Compound  Symmetry  System  Method  Remark  Result
RaPuF6  R-3m  -  r2SCAN+U  -  saturation magnetisation μ_0M_s 0.21 T
Mn  P4_132  -  DFT-r2SCAN  -  plasma frequency ω_p 0.86 eV; r.m.s. Fermi speed 1.24 ×10⁵ m/s; figure of merit ρ_0λ 88.2 ×10⁻¹⁶ Ω m²
La3NbO7  Cmcm  La vacancy migration, ion charge: 3, path: the easiest  r2SCAN on a learned potential's paths  -  migration barrier E_m 1.74 eV
Na3Ba2PaSe6  C2/m  -  r2SCAN+rVV10  -  mean atomic volume 29.6 Å³ per atom
NiSbSn  R-3m  -  DFT-r2SCAN  -  mean atomic volume 20.8 Å³ per atom
CoMnO4  C2/m  -  r2SCAN+U+rVV10 shifted to the HSE06 gap  -  computed onset energy in excess of the band gap E_g 0.13 eV; direct absorption onset at α = 10 μm⁻¹ 3.03 eV; α at 589 nm (direct transitions only) 0.00 per μm; photovoltaic efficiency limit of a 0.5 μm film from direct optical transitions 10.8 %
Y6Rh2Al  Immm  -  DFT-r2SCAN  -  mean atomic volume 25.7 Å³ per atom
CsKLaBiSe4  P2/m  -  AM05  doubtful  orientationally averaged effective hole mass (harmonic average) 0.754 m₀
MgCdTe2  P-4m2  -  r2SCANh  -  computed lowest direct band-gap energy E_dir 2.489 eV
Ru2ZrGa  P4/mmm  99Ru Mössbauer spectrum  DFT-r2SCAN  -  δ(Ru) relative to metallic Ru -0.37 mm/s; quadrupolar coupling constant at the Ru nucleus -0.37 mm/s; electric field gradient (EFG) V_zz at ruthenium nuclei -4.75 ×10²¹ V/m²; EFG asymmetry parameter η at the Ru site 0.00
Li2LaYTe4  P2/m  -  r2SCAN+rVV10  -  electron band mass 0.47 m₀
Ba3CrHf2O9  C2/m  -  DFT-HSE06  -  computed electronic band gap 2.12 eV